crystal	method	remark	static relative permittivity
Al₂O₃-B₂O₃ glass (molar ratio 75:25)	r2SCAN	a learned potential made the glass	6.708